formula; space group; functional; remark; total magnetic moment [μB/formula unit]
orthorhombic SrNi₂Ge; Pmmn, orthorhombic; r2SCAN; -; 0.00
orthorhombic Rb₂Pt₃Se₄; Fmmm, orthorhombic; HSEsol; -; 0.00
ZrRh2SnSb2; P-4m2; r2SCAN+rVV10; -; 0.00
orthorhombic CoNi₃Cu₂In₂; Fmmm, orthorhombic; r2SCAN+rVV10; another spin order may be lower; 1.45
TbCrTeO6; P-31c; r2SCAN+U; 4f moments left out; 0.00
LaTh3Al8; Cmcm; r2SCAN; -; 0.00
trigonal Ca₂SnPBr₅; P3m1, trigonal; r2SCAN+rVV10; -; 0.00
Sc2Zr3H4S2; I4/mmm; r2SCAN; -; 0.00
monoclinic KTe₂O₆; C2/m, monoclinic; r2SCAN; -; 0.00
MnIr3Si; P4/nmm; PBE; -; 0.00
tetragonal SrNi₃O₄; P4/mmm, tetragonal; MS1; another spin order may be lower; 2.28
tetragonal NiTl₃; P4₂/mnm, tetragonal; r2SCAN; -; 0.00